orthorhombic Ba3Sr4O7 (space group Immm, #71)
functional: r2SCAN
Ba-projected mean phonon frequency: 106 cm⁻¹
Sr-projected mean phonon frequency: 129 cm⁻¹
O-projected mean phonon frequency: 262 cm⁻¹

RuB2-type OsB2, conduction-band electrons
functional: HSE06 with spin–orbit coupling
thermopower S with 1e+18 carriers/cm³ at 600 K: 0 μV/K
thermopower S with 1e+19 carriers/cm³ at 600 K: 0 μV/K
thermopower S with 1e+20 carriers/cm³ at 600 K: 0 μV/K
thermopower S with 1e+21 carriers/cm³ at 600 K: -2 μV/K

Na3Sc2SbSe6 (space group C2/m)
functional: r2SCAN
energy above the hull (EAH): 12 meV/atom
cohesive energy of the solid: 3.89 eV/atom
density ρ: 4.36 g/cm³
energy of formation including the spin-orbit interaction: -1.465 eV/atom

Na26Li2Mg24RhBi25 (space group P2)
functional: r2SCAN+rVV10
G: 14 GPa
modulus of elasticity in tension: 37 GPa

tetragonal ZrIr2In (space group P4/mmm, #123)
functional: rev-vdW-DF2
DOS within ~0.4 eV of E_F: 0.398 states/eV per atom

non-crystalline ZrO2-HfO2-GeO2 (molar ratio 41:37:22)
functional: r2SCAN+rVV10
remark: a learned potential made the glass; this method failed its lab check; its conductivities tend to be low
Allen–Feldman thermal conductivity κ_AF at T = 600 K: 0.999 W/m-K

Cs2ZrCl6 (space group P-3m1)
functional: r2SCAN
heat of formation: -2.33 eV/atom
experiment: Cs2ZrCl6 (Fm-3m): formation enthalpy = -1992 kJ/mol (298 K)

trigonal Al2RhTa3O6F12 (space group P-3, #147)
functional: an optimally tuned hybrid with spin-orbit coupling
theoretical band gap: 5.66 eV

Hf2ZrNi3PdAs4 (space group Pm)
functional: r2SCAN
first-neighbor distance r(Ni–As): 2.34 Å
first-neighbor distance r(Pd–As): 2.50 Å
first-neighbor distance r(Zr–As): 2.61 Å
first-neighbor distance r(Hf–As): 2.72 Å

orthorhombic C12H12N4NiO4 (space group Fddd, #70)
functional: r2SCAN+rVV10
net spin moment: 0.00 Bohr magnetons per atom

MgGaAlSeS2Te (space group P1), -1.6% biaxial strain in the (001) plane
functional: r2SCAN
lowest optical phonon frequency at Γ (imaginary shown as negative): 74.36 cm⁻¹
mean electronic dielectric constant ε_∞: 5.411
n_avg (long-wavelength limit, mean over directions): 2.326

tetragonal Sn(100)/trigonal Ge2Sb2Te5(0001) interface
functional: r2SCAN+rVV10
shortest interfacial contact distance: 3.31 Å
interface dipole barrier: -0.182 eV